DFT results

SScSe (C2/m)
functional: r2SCAN
conduction-band effective mass at 20° from the normal to the (001) plane: 0.34 m₀
conduction-band effective mass along b: 0.66 m₀
electron effective mass me* at 20° from a: 1.1 m₀